Simulation summary

formula	symmetry	method	result
W2SrO7	No. 2	r²SCAN	mass per unit volume 6.50 g cm⁻³; energy above the lowest-energy combination of other phases 63 meV/atom; cohesive energy (E_coh) 6.36 eV/atom
Ga2AlAs3	Cmc21	r²SCAN	mass per unit volume 4.748 g cm⁻³; average nearest-neighbor distance 2.453 Å; length of lattice vector a 11.99 Å; length of lattice vector b 6.923 Å; c-axis lattice parameter 6.590 Å; As-site bond length averaged over the 4 nearest neighbours 2.456 Å